Formula & Symmetry & Theory & Remark & Result \\
\hline
La$_{3}$O$_{2}$F$_{5}$ & #62 & r2SCAN meta-GGA & has imaginary modes & electronic dielectric constant 3.09; n 1.76; birefringence 0.049; reflectivity below the band gap 0.076; electronic polarizability 15.1 Å³ per formula unit; wavenumber of the highest-lying longitudinal polar phonon 549 cm⁻¹ \\
C$_{6}$H$_{8}$CaN$_{2}$O$_{8}$S$_{2}$ & #2 & r²SCAN+rVV10 & - & second-order elastic constant C$_{24}$ 9.4 GPa; second-order elastic constant C$_{25}$ 3.7 GPa; second-order elastic constant C$_{26}$ 5.2 GPa; second-order elastic constant C$_{34}$ 23.3 GPa; second-order elastic constant C$_{35}$ 16.1 GPa; second-order elastic constant C$_{36}$ 7.3 GPa \\
InHfSbO$_{6}$ & #163 & r2SCAN meta-GGA & - & bulk elastic modulus 170 GPa \\
Cu$_{3}$O$_{2}$(AsO$_{4}$) & #36 & r²SCAN and HSE06 & - & second-order elastic constant C$_{44}$ 21.8 GPa; second-order elastic constant C$_{55}$ 41.2 GPa; second-order elastic constant C$_{66}$ 26.4 GPa \\